## CoPdCl4 (P2/m)
r²SCAN+U results
formation enthalpy: -0.8 eV per atom

## BFO4S (Cc)
DFT-r2SCAN results
volume per atom: 11 A^3/atom

## CuMn2AlSe4 (P-4m2)
DFT-PBE results
maximum local moment m_max: 3.51 Bohr magnetons
saturation magnetic polarisation Js: 0.00 T

## Cl2O3 (P212121)
r²SCAN+D4 results
theoretical minimum direct band gap: 1.86 eV